DFT results

Sc$_4$SrZn$_5$ (P4/mmm, No. 123); DFT (r2SCAN); absorption cross section per particle volume (C$_{abs}$/V) for a small sphere immersed in water, 400 to 700 nm 19 μm²/μm³; absorption cross section per particle volume (C$_{abs}$/V) for a small sphere immersed in water, 700 to 1350 nm 7.7 μm²/μm³
ThNBr (P4/nmm), interstitial N; hybrid DFT (HSE06) (remark: further charges may be stable); (+5/+3) defect level above the top of the valence band 0.10 eV; (+5/+3) defect level below the bottom of the conduction band 3.52 eV; (+3/+1) defect level above the top of the valence band 1.16 eV; (+3/+1) defect level below the bottom of the conduction band 2.46 eV; (+1/-1) defect level above the top of the valence band 1.43 eV; (+1/-1) defect level below the bottom of the conduction band 2.20 eV
AuLaMgP$_2$ (P3m1, No. 156); HSE06 + SOC; intrinsic thermopower at 600 K with a scattering rate proportional to the density of states 474 μV K⁻¹; intrinsic thermopower at 900 K with a scattering rate proportional to the density of states 332 μV K⁻¹
PdSc3O6 (R-3); DFT (r2SCAN); net spin moment 0.00 μ_B/atom